DFT results

At the rVV10 level, PrLuSe3 in Cmcm shows a formation energy of -1.85 eV per atom.
According to r²SCAN+U, monoclinic KScNpCl<sub>6</sub> in C2/c, No. 15 has a mean Bader atomic volume of potassium of 22.3 Å^3, a mean Bader atomic volume of scandium of 11.5 Å^3, a mean Bader atomic volume of neptunium of 22.1 Å^3 and a mean Bader atomic volume of chlorine of 34.9 Å^3.
According to r2SCAN meta-GGA, Sc6Cu2O in P21/c has a stiffness coefficient c<sub>11</sub> of 161 GPa, a stiffness coefficient c<sub>12</sub> of 57.0 GPa, a stiffness coefficient c<sub>13</sub> of 66.8 GPa, a stiffness coefficient c<sub>22</sub> of 154 GPa, a stiffness coefficient c<sub>23</sub> of 36.7 GPa and a stiffness coefficient c<sub>33</sub> of 154 GPa.
At the OFR2 level, orthorhombic BaRuN<sub>3</sub> in Cmcm, No. 63 shows a calculated energy gap of 0.00 eV.
At the r²SCAN with HSE06 band edges level, H at an interstitial site in rhombohedral Na<sub>3</sub>Ag<sub>3</sub>W<sub>2</sub>O<sub>6</sub>F<sub>6</sub> in R-3, No. 148 shows a charge-state transition level (+/-) referenced to the VBM of 2.58 eV and a charge-state transition level (+/-) under the CBM of 1.44 eV.
According to DFT-LDA, trigonal Ag<sub>3</sub>O in P-31m, No. 162 has an electronic density of states near the Fermi level (within about 0.4 eV) of 0.224 states/eV per atom.
At the r²SCAN+rVV10 level, orthorhombic PuHgInSb in Pmmm, No. 47 shows a modulus of the Pu atomic spin moment with SO coupling of 4.96 Bohr magnetons.
According to HSE06 hybrid DFT, triclinic Rb<sub>6</sub>CrF<sub>12</sub> in P-1, No. 2 has a calculated energy gap of 2.70 eV.
According to r²SCAN+U, orthorhombic Ba<sub>3</sub>Ni<sub>2</sub>O<sub>5</sub> in Immm, No. 71 has a magnetic moment per atom of 0.00 Bohr magnetons per atom.
According to r²SCAN+U, trigonal Ba<sub>2</sub>Zn<sub>2</sub>Ga<sub>2</sub>Cr<sub>7</sub>Sn<sub>2</sub>O<sub>22</sub> in P-3m1, No. 164 (at 600 K) has a force from third-order IFCs as % of that from second-order IFCs at classical thermal displacements of 22, a percentage contribution of four-phonon processes to the scattering of heat-carrying phonons of 11 and a coherences' conductivity κ<sub>C</sub> as a percentage of total lattice thermal conductivity of 19.
According to r²SCAN + spin-orbit coupling, rhombohedral CrTi<sub>3</sub>Te<sub>6</sub> in R-3, No. 148 has a magneto-crystalline anisotropy energy density K<sub>MCA</sub> of -3.86 MJ/m³, a MCA energy of -1.6 meV per magnetic atom and a spin magnetization of 0.27 T.
According to r2SCAN meta-GGA, Mg4SiS6 in Cc has a calculated density of 2.22 g/cm3, an E<sub>compound</sub> − E<sub>competing</sub> phases of 44 meV atom⁻¹ and an E<sub>coh</sub> per atom of 4.07 eV per atom.
At the r2SCAN meta-GGA level, the tetragonal Ba<sub>2</sub>Pd<sub>4</sub>AgSb<sub>3</sub>(001) surface in P-4m2, No. 115 (top layer Ba, then Sb) shows a vacuum work function of 1.69 eV.
According to r2SCAN meta-GGA, YPd14Sb in P4/mmm has an average interband ε₂ between 800 and 2500 nm of 53.
At the HSE06 hybrid DFT level, Bi in place of Si at the interface of PtSi(001) on Si(001) (0.84×10¹⁴ per cm²) (remark: the reference site may not be converged; an idealized interface; the same calculation in r2SCAN failed its lab check) shows a segregation energy from bulk Si of -1.38 eV, an E(solute at interface) − E(solute in bulk PtSi) of -2.23 eV and an E(impurity in PtSi) − E(impurity in Si) of 0.85 eV.
According to r²SCAN+D3(BJ), monoclinic Hf<sub>2</sub>TiS<sub>6</sub> in C2/m, No. 12 has an avg. NN distance at the S site (3 neighbors) of 2.497 Å.
According to r²SCAN+rVV10, triclinic C<sub>17</sub>H<sub>11</sub>Cl<sub>2</sub>CuN<sub>3</sub> in P-1, No. 2 has an average QTAIM charge of Cu of 1.09 e, an average QTAIM charge of C of 0.18 e, an average QTAIM charge of N of -1.31 e, an average QTAIM charge of H of 0.11 e and an average QTAIM charge of Cl of -0.70 e.
At the r²SCAN+U shifted to the HSE06 gap level, KNaMoF6 in P-31c shows a refractive index in the long-wavelength limit of 1.45, a high-frequency dielectric constant ε<sub>∞</sub> of 2.11, a n at 589 nm of 1.47, a zero-frequency electronic birefringence Δn(0) of 0.016, a Δn(589 nm) of 0.016 and a direct optical absorption onset E<sub>onset</sub> at 1 μm⁻¹ of 5.52 eV.
According to r²SCAN+rVV10, Pnma TiSi(001) deposited on P-3m1 SnS<sub>2</sub>(0001) (remark: this method failed a lab check: work of separation) has a work of interfacial separation of 1.60 J m⁻².
At the r2SCAN meta-GGA level, a N–N defect pair (N<sub>O</sub>–N<sub>O</sub>) in hexagonal lanthanum(III) oxide in P-3m1, No. 164 (remark: a level of N_O–N_O may be missing) shows a binding energy for N<sub>O</sub><sup>-</sup> + N<sub>O</sub><sup>-</sup> ⇌ (N<sub>O</sub>-N<sub>O</sub>)<sup>2-</sup> (positive if bound) of -0.14 eV.
At the r2SCAN meta-GGA level, Chevrel-phase Mo<sub>3</sub>Te<sub>4</sub> (remark: metallic, and in good metals electrons carry most of the heat) shows a K/G of 2.58, a longitudinal wave velocity of 2.78 km s⁻¹, a speed of sound (transverse waves) of 1.41 km s⁻¹, an average sound velocity of 1.58 km s⁻¹, a Debye temperature of 158 K and a κ<sub>min</sub> of 0.35 W/(m K).
At the DFT (PBEsol) level, tetragonal MgMnSe<sub>2</sub> in P-4m2, No. 115 shows a volume per atom of 25.3 Å^3/atom.
According to r²SCAN+rVV10, Cs3KCu2P2 in Pm has a conduction-band effective mass of 0.41 mₑ.
According to r²SCAN+rVV10 with HSE06 band edges, Al on the Sn site in orthorhombic Ag<sub>2</sub>SnTeS<sub>2</sub> in Imm2, No. 44 (in the growth that favours it most) has a defect formation energy at mid-gap of 0.72 eV.